U₂Os₃Si₅ in C2/c; r2SCAN; total DOS at the Fermi energy calculated with SOC 0.77 per eV per atom
NdCo5P3 in Pnma; r2SCAN; cell volume per atom 12.5 A^3/atom
MoPt₆Zn in P4/mmm; r2SCAN; mean-field ordering temperature 212 K; bandwidth of the spin-wave dispersion 304 meV
ordered BeTe₀.₅Se₀.₅ in I4̄2d; AMSET without the carriers' screening of phonons (r2SCAN's bands fitted to HSE06's, with spin-orbit coupling); relative contribution of polar optical phonons to hole scattering in the pure crystal at 600 K 88 %; AMSET peak σS² along the most favorable axis divided by σS² along the least favorable axis at equal p-type doping and 600 K 1.0; peak thermoelectric power factor (PF) for holes along the most favorable axis calculated with AMSET at 600 K 17.4 μW/(cm K²); σ (p = 10¹⁹ cm⁻³, 600 K, AMSET) 53 S/cm; hole mobility at p = 10¹⁹ cm⁻³ and 600 K (AMSET) 33 cm²/Vs
K4PtO4 in I4/m; r2SCAN; net spin moment 0.22 Bohr magnetons per atom
Ca₃Cu₃Ag in C2/m; r2SCAN; heat of formation -0.13 eV/atom
MgCrAu₁₄ in P4/mmm; r2SCAN; Cr 3d partial density of states at the Fermi level per eV per Cr atom 0.57; Au 5d partial density of states at the Fermi level per eV per Au atom 0.085
NbVMo₃ in Cmcm; r2SCAN; Nb 4d orbital occupancy per atom 4.2; DOS-weighted average of E − EF over occupied Nb 4d states -2.28 eV; V 3d orbital occupancy per atom 3.8; DOS-weighted average of E − EF over occupied V 3d states -1.68 eV; Mo 4d orbital occupancy per atom 5.2; DOS-weighted average of E − EF over occupied Mo 4d states -2.31 eV
AgCd₂AlO₄ in Pmn2₁; r2SCAN; net spin moment 0.00 Bohr magnetons per atom
columbite MgNb₂O₆; r2SCAN; net spin moment 0.00 Bohr magnetons per atom
SrBi₂As₂ in R3̄m; r2SCAN+rVV10; As 4p orbital occupancy per atom 4.0; DOS-weighted average of E − EF over occupied As 4p states -3.04 eV
Na₁₆Ga₄GeTe₁₂ in I23; r2SCAN; calculated minimum vertical gap between the valence and conduction bands 1.53 eV
W₃Cr in Cmmm; SevenNet-l3i5 (machine-learned potential); bulk modulus 329 GPa
CeIr₂Si in I4₁/amd; r2SCAN; spectral reflectance R(λ) at 450 nm 55 %; spectral reflectance R(λ) at 550 nm 55 %; spectral reflectance R(λ) at 633 nm 54 %; spectral reflectance R(λ) at 650 nm 54 %
MoAl4 in I4/m; SevenNet-0 (machine-learned potential) (remark: doubtful: it relaxed to a cell whose proportions differ from the given one's by over 8%); lowest zone-center optical phonon frequency (negative if imaginary) 106.9 cm-1
Ti2MoRu in P4/mmm; r2SCAN (remark: metallic, and in good metals electrons carry most of the heat); Pugh's ratio B/G 2.61; vl 6.17 km s⁻¹; speed of sound (transverse waves) 3.11 km s⁻¹; vm 3.49 km s⁻¹; θ_Debye 421 K; κ_min 1.1 W/mK
Be₃HgS₄ in Cmmm; r2SCAN; lowest zone-center optical phonon frequency (negative if imaginary) -353.4 cm-1
full-Heusler Cu₂MnSn, ↑↑↓↓ spin order; r2SCAN; maximum spin magnetic moment on a single atom 3.946 μ_B; vs experimental value: Cu2MnSn (Heusler, Fm-3m): ordered moment 4.1 μB (for Mn)
USi₃ in Pm3̄m; r2SCAN (remark: without LO-TO splitting); top zone-centre optical mode 307 cm-1
Zr4SiC2P in P-6m2, (11-20) surface, 8.4 Å film; PBEsol; calculated bandgap 0.00 eV
amorphous Si0.8Al0.2O1.63N0.18 on 4H-SiC; dielectric-dependent PBE0 (remark: a learned potential made the glass); calculated insulator bandgap Eg 8.224 eV
Gd2RuPt in P4/mmm; r2SCAN; electric field gradient Vzz at Gd 3.04 ×10²¹ V/m²; asymmetry parameter of the electric field gradient at Gd 0.00; absolute value of the nuclear quadrupole coupling constant of gadolinium 93.3 MHz; frequency of the uppermost Gd NQR line 46.7 MHz; electric field gradient Vzz at Ru 3.51 ×10²¹ V/m²; asymmetry parameter of the electric field gradient at Ru 0.00
CrPS3Te in C2/m, sheet, 2 layers; rVV10; energy of cleavage 0.36 J/m²
La₂Pd₂Ge in Immm; r2SCAN; absolute value of the nuclear quadrupole coupling constant of palladium 333 MHz; frequency of the uppermost Pd NQR line 99.8 MHz; electric field gradient Vzz at Ge -5.57 ×10²¹ V/m²; asymmetry parameter of the electric field gradient at Ge 0.67; absolute value of the nuclear quadrupole coupling constant of germanium 26.4 MHz; frequency of the uppermost Ge NQR line 4.24 MHz